| compound | space group | case | method | result |
|---|---|---|---|---|
| InTiF6 | P-1 | - | r2SCAN+U shifted to the HSE06 gap | 589 nm refractive index along an indicatrix axis inclined at 49° to a 1.50; index of refraction at 589 nm along a principal axis tilted 30° from b 1.51; index of refraction at 589 nm for light polarized 11° from the c-axis 1.52 |
| BaAg2CuF8 | No. 82 | at 5 GPa | r2SCAN meta-GGA | magnetic moment 0.08 Bohr magnetons per atom |